Calculated properties

A15 Mo3Ga / DFT-PBEsol / unit cell volume (8 atoms) 118.7 Å³ / volume per atom 14.84 Å³
Ga3B2As5 (space group R3m) / PET-OMat-S (machine-learned potential) / unit cell volume (hexagonal axes, Z = 3) 590.0 Å³
AgZnIn (space group F-43m) / PET-OMAD-S (machine-learned potential) / unit cell volume 247.9 Å³ / number of formula units Z 4
PbZn2HgSe2Te2 (space group Cm) / DFT-HSE06 / unit cell volume (16 atoms) 485.9 Å³
Mg2Sc3SbO9 (space group P3c1) / DFT-r2SCAN / unit cell volume (Z = 2) 338.1 Å³
Y5Ni2Pd (space group I4/mcm) / DFT-r2SCAN / unit cell volume 745.0 Å³ / number of formula units Z 4
LiTi3S6 (space group P-3m1) / r2SCAN+rVV10 / unit cell volume (Z = 1) 177.9 Å³
CuIn4 (space group Pm-3m) / r2SCAN-L / unit cell volume (Z = 1) 134.2 Å³
RbCaYF6 (space group F-43m) / DFT-r2SCAN / unit cell volume (Z = 4) 689.0 Å³
stage-1 caesium graphite / DFT-r2SCAN / unit cell volume (Z = 3) 381.5 Å³
B11 ZrAg (space group P4/nmm) / DFT-PBEsol / unit cell volume 77.52 Å³ / number of formula units Z 2
Pt3Al (space group I4/mcm) / PET-OMAD-S (machine-learned potential) / unit cell volume (Z = 4) 232.2 Å³